KI (space group Fm-3m) by HSEsol -> E_form -1.6 eV per atom [expt.: formation enthalpy = -327.9 kJ/mol (298 K)]
SrSi6N8 (space group Imm2), point defect V_Si, 4d site at (0, 0.37, 0.49) by HSE06 hybrid DFT -> charge-state transition level (1+/1−) referenced to the VBM 1.09 eV, charge-state transition level (1+/1−) under the CBM 3.37 eV, charge-state transition level (1−/2−) referenced to the VBM 1.64 eV, charge-state transition level (1−/2−) under the CBM 2.81 eV, charge-state transition level (2−/3−) referenced to the VBM 2.88 eV, charge-state transition level (2−/3−) under the CBM 1.58 eV